Simulation summary

Within GLLB-SC, CsAlS2 (cesium aluminum sulfide) (C2/c) (-1.5% [010] uniaxial strain) is found to have an electron band mass of 0.37 mₑ.

Sn3O4 (P21/c) (+1.5% uniaxial strain along [001]) was studied in LAK, where its electron band mass equals 0.54 mₑ.

Na2PbThSe4 (sodium lead thorium selenide) (P2/m) was studied in r2SCAN+rVV10, where its electron band mass equals 1.00 mₑ.

Within r2SCAN+rVV10, RbLiBe2Br6 (R-3) is found to have an electron band mass of 0.39 mₑ.

Rb2BaMgCl6 (P21/c) was studied in r2SCAN+rVV10, where its electron band mass equals 0.41 mₑ.

Within GLLB-SC, intermetallic Sr2Pb (Fm-3m) is found to have an electron band mass of 0.12 mₑ.

Within r2SCAN+rVV10, TlBaPS4 (P21/m) is found to have an electron band mass of 0.63 mₑ.

Ag2CdSiS3Te (Cm) (under biaxial strain of +0.8% in the (001) plane) was studied in r²SCAN, where its electron band mass equals 0.18 mₑ.

Co3IrSb4TeSe3 (R3) was studied in MS2, where its electron band mass equals 2.79 mₑ.

Within r²SCAN, KVO3 (Pbcm) is found to have an electron band mass of 5.20 mₑ.

RbTl3Si2Se6 (P1) was studied in SG4 (remark: doubtful), where its electron band mass equals 0.52 mₑ.

MgCdSn2As4 (magnesium cadmium tin arsenide) (I-4) was studied in HLE16, where its electron band mass equals 0.06 mₑ.

BaBiO(BO3) (C2/m) was studied in r²SCAN, where its electron band mass equals 0.82 mₑ.

Within rVV10, a free-standing 2D crystal of ZrTiI4 (zirconium titanium iodide) (Cm) (1-layer) is found to have an electron band mass of 0.81 mₑ.

Within r²SCAN, MgIrNbO6 (magnesium iridium niobium oxide) (P42nm) is found to have an electron band mass of 5.70 mₑ.

LaLuTa2N4O2 (Fmm2) was studied in HSE06, where its electron band mass equals 0.44 mₑ.

Within r2SCAN+D4, Sb2Te3 (P21/m) is found to have an electron band mass of 0.08 mₑ.

TlYMgBr6 (thallium yttrium magnesium bromide) (P-31c) was studied in r2SCAN+rVV10, where its electron band mass equals 1.40 mₑ.

Within GGA-PBEsol, N-Nb2O5 (C2/m) ((100) biaxial strain, ε∥ = +3%, ε⊥ = 0) is found to have an electron band mass of 0.68 mₑ. In experiments on unstrained Nb2O5 (phase not stated), the electron mass is 3 m_e (density-of-states).

Within r²SCAN, Cs3K3HgF8 (R-3m) is found to have an electron band mass of 0.91 mₑ.

Within rVV10, AuScBrI3 (P1) is found to have an electron band mass of 0.37 mₑ.

Tl2NbSCl5 (I4mm) was studied in BLYP, where its electron band mass equals 1.87 mₑ.

Within GGA-PBEsol, Mg3Cd3S4Se2 (P3m1) is found to have an electron band mass of 0.17 mₑ.

Within GGA-PBEsol, Pb4HgS3Se2 (R3m) (remark: doubtful) is found to have an electron band mass of 0.14 mₑ.